| Crystal | Symmetry | Case | Theory | Result | measured |
|---|---|---|---|---|---|
| Mn2IrSi | F-43m | - | r2SCAN | energy above the hull (EAH) 148 meV per atom; cohesive energy (E_coh) 4.98 eV/atom; N(EF) 0.62 per eV per atom; band-structure Sommerfeld coefficient γ_band 5.84 mJ/(mol K²); crystal density 10.34 g/cm³; formation energy with SOC -0.417 eV/atom | - |
| Y6Pd5Ga | Cmmm | - | r2SCAN | energy above the hull (EAH) 55 meV per atom; cohesive energy (E_coh) 4.85 eV/atom; N(EF) 0.64 per eV per atom; band-structure Sommerfeld coefficient γ_band 18.2 mJ/(mol K²); crystal density 7.24 g/cm³ | - |
| TaW2Si6 | C222, #21 | - | r2SCAN | energy above the hull (EAH) 55 meV per atom; cohesive energy (E_coh) 6.07 eV/atom; N(EF) 0.21 per eV per atom; band-structure Sommerfeld coefficient γ_band 4.59 mJ/(mol K²); crystal density 9.68 g/cm³; formation energy with SOC -0.289 eV/atom | - |
| Mn4BiSb3 | Pmm2, #25 | - | r2SCAN | energy above the hull (EAH) 3 meV per atom; cohesive energy (E_coh) 3.04 eV/atom; N(EF) 0.40 per eV per atom; band-structure Sommerfeld coefficient γ_band 7.60 mJ/(mol K²); crystal density 7.39 g/cm³; formation energy with SOC -0.176 eV/atom | - |
| Ti3Rh2Ir | P4/mmm, #123 | - | r2SCAN | energy above the hull (EAH) 24 meV per atom; cohesive energy (E_coh) 6.19 eV/atom; N(EF) 0.72 per eV per atom; band-structure Sommerfeld coefficient γ_band 10.20 mJ/(mol K²); crystal density 10.14 g/cm³; formation energy with SOC -0.841 eV/atom | - |
| La2Ni8RhAl | Cmmm, #65 | - | r2SCAN | energy above the hull (EAH) 51 meV per atom; cohesive energy (E_coh) 4.86 eV/atom; N(EF) 0.70 per eV per atom; band-structure Sommerfeld coefficient γ_band 19.9 mJ/(mol K²); crystal density 8.27 g/cm³ | - |
| Ti4GeC2Bi | P-6m2, #187 | - | r2SCAN | energy above the hull (EAH) 85 meV per atom; cohesive energy (E_coh) 5.73 eV/atom; N(EF) 0.55 per eV per atom; band-structure Sommerfeld coefficient γ_band 10.40 mJ/(mol K²); crystal density 7.06 g/cm³; formation energy with SOC -0.707 eV/atom | - |
| Y3Ir2Ge4 | C2/m, #12 | - | r2SCAN | energy above the hull (EAH) 78 meV per atom; cohesive energy (E_coh) 5.56 eV/atom; N(EF) 0.25 per eV per atom; band-structure Sommerfeld coefficient γ_band 5.31 mJ/(mol K²); crystal density 8.70 g/cm³; formation energy with SOC -0.871 eV/atom | - |
| SnGeSe2 | P21/m, #11 | - | r2SCAN+rVV10 | energy above the hull (EAH) 68 meV per atom; cohesive energy (E_coh) 3.52 eV/atom; N(EF) 0.002 per eV per atom; band-structure Sommerfeld coefficient γ_band 0.020 mJ/(mol K²); crystal density 5.86 g/cm³; formation energy with SOC -0.286 eV/atom | - |
| BaCo6As2 | P4/mmm | +1.6% biaxial strain in the (001) plane | PBEsol+DMFT | Sommerfeld parameter γ 148.86 mJ/(mol K²) | - |
| Be4CdTe5 | I-4m2, #119 | - | r2SCAN | lowest zone-center optical phonon frequency (negative if imaginary) 40.78 1/cm; direction-averaged CLTE at room temperature 7.271 ppm/°C; mean Gruneisen parameter ⟨γ⟩ (300 K) 0.832; heat capacity Cp at room temperature 217.8 J/(mol K); 298.15 K entropy 313.4 J/(mol K) | - |
| SrWO4 | P2/c, #13 | - | PBEsol | lowest zone-center optical phonon frequency (negative if imaginary) 69.16 1/cm; direction-averaged CLTE at room temperature 14.34 ppm/°C; mean Gruneisen parameter ⟨γ⟩ (300 K) 1.495; heat capacity Cp at room temperature 116.58 J/(mol K); 298.15 K entropy 132.60 J/(mol K) | SrWO4 (I41/a): heat capacity = 125.5 J/(mol K) (298 K); SrWO4 (scheelite, I41/a): linear thermal expansion coefficient = 13.21 10⁻⁶/K (along c, 303 K, X-ray powder diffraction); SrWO4 (tetragonal, I41/a): standard entropy = 138 J/(mol K) (298 K) |